Calculated properties

With r2SCAN+rVV10, we obtain for BiSbTe4 [#8] a unit cell volume (Z = 4) of 830.4 Å³. With LDA, we obtain for TiWN2 [#25] a unit cell volume of 38.14 Å³ and a number of formula units Z of 1. With r2SCAN, we obtain for BaCrN2 [#129] a unit cell volume of 120.2 Å³ and a number of formula units Z of 2. Calculations on CoSiSb [Pbca] with PBE yield a unit cell volume of 408.0 Å³, a number of atoms in the cell of 24 and a volume per atom of 17.00 Å³.